DFT results

CsRbO8BrCl (space group R3m); hybrid DFT (HSE06); volume of the conventional unit cell (hexagonal axes): 719.0 Å³; number of formula units Z: 3; volume per atom: 19.97 Å³
ZnSnAs2 (space group R3m); r2SCAN+rVV10; cell volume V (hexagonal axes, 12 atoms): 299.5 Å³; volume per atom: 24.96 Å³
rhombohedral PbAl₂SnO₆ (space group #155); DFT (PBEsol); unit cell volume (hexagonal axes, Z = 3): 318.9 Å³
tetragonal Pb₂SnNbO₆ (space group #123); SevenNet-0 (machine-learned potential); unit cell volume: 140.5 Å³; number of atoms in the cell: 10
tetragonal Ag₂GaAlTe₄ (space group #82); r2SCAN+rVV10; unit cell volume (16 atoms): 483.0 Å³
monoclinic In₅GaAs₆ (space group #6); DFT-LDA; conventional cell volume: 318.7 Å³; number of formula units Z: 1
monoclinic magnesium metaborate (space group #14); DFT (r2SCAN); unit-cell volume (56 atoms): 443.5 Å³; volume per atom: 7.920 Å³
monoclinic Ga₄PAs₂Sb (space group #6); DFT (r2SCAN); volume of the conventional unit cell (8 atoms): 188.5 Å³; volume per atom: 23.56 Å³
CsKF2 (space group P4/mmm); PET-MAD-S 1.6 (machine-learned potential); unit cell volume: 94.63 Å³; number of formula units Z: 1
AuC2N3 (space group Cmcm); HSE06+D3; unit cell volume: 366.0 Å³; number of formula units Z: 4
rhombohedral Sn₂GeSi₂ (space group #160); SevenNet-0 (machine-learned potential); cell volume (hexagonal axes): 806.3 Å³; number of formula units Z: 6
cubic PrOs₂ (space group #227); DFT (PBE); unit cell volume (Z = 8): 462.5 Å³
TiCuAl2 (space group R3m); EAM (force field); cell volume (hexagonal axes): 191.1 Å³; number of formula units Z: 3
trigonal Hf₄S₄Se₃Te (space group #156); DFT-LDA; unit cell volume: 269.9 Å³; number of atoms in the cell: 12; volume per atom: 22.49 Å³
rhombohedral Th₂IrS (space group #166); DFT (r2SCAN); cell volume (hexagonal axes, Z = 3): 310.0 Å³
orthorhombic SrAu₂In₅ (space group #71); DFT (r2SCAN); volume of the unit cell: 397.0 Å³; number of atoms in the cell: 16
trigonal NiCu₃InBi (space group #156); DFT (PBEsol); unit cell volume: 96.58 Å³; number of atoms in the cell: 6
orthorhombic lithium ferrophosphate (space group #63); r2SCAN+U; unit cell volume (Z = 4): 283.6 Å³
triclinic NbV₂Fe₃Ir₃Ni₃ (space group #2); DFT (PBEsol) (remark: doubtful); volume of the conventional unit cell: 147.7 Å³; number of atoms in the cell: 12
orthorhombic HfAu₃ (space group #59); HSEsol; cell volume V: 139.8 Å³; number of atoms in the cell: 8
rhombohedral ZnSnSe₃ (space group #148); DFT (r2SCAN); cell volume V (hexagonal axes): 770.9 Å³; number of atoms in the cell: 30
LaFeCoB2 (space group I-4m2); DFT-LDA; cell volume: 127.6 Å³; number of formula units Z: 2
trigonal Mg₃Se₂S (space group #164); r2SCAN+rVV10; cell volume: 116.0 Å³; number of formula units Z: 1
rhombohedral DyH₂I (space group #166); r2SCAN+rVV10; cell volume (hexagonal axes, Z = 6): 420.5 Å³; volume per atom: 17.52 Å³
tetragonal ZrWO₅ (space group #107); DFT (r2SCAN); volume of the conventional unit cell (14 atoms): 274.4 Å³
rock-salt hafnium mononitride (space group #225); SCAN; conventional cell volume (Z = 4): 91.60 Å³
triclinic C₄₈H₂₆N₂₀ (space group #2); rVV10; volume of the conventional unit cell: 994.7 Å³; number of atoms in the cell: 94
monoclinic K₂Ba(O₂)₂ (space group #12); DFT (r2SCAN); unit cell volume: 249.6 Å³; number of atoms in the cell: 14; volume per atom: 17.83 Å³
monoclinic Ti₇NbN₈ (space group #12); GFN1-xTB (tight binding); cell volume (32 atoms): 275.5 Å³
trigonal ZrS₂O₆ (space group #164); optB88-vdW; unit-cell volume (9 atoms): 132.1 Å³
monoclinic Ba₄SnPbBi₅ (space group #6); DFT (r2SCAN); cell volume V (11 atoms): 426.5 Å³
cubic Al₃Ag (space group #221); MACE-MPA-0 (machine-learned potential); unit cell volume (Z = 1): 66.74 Å³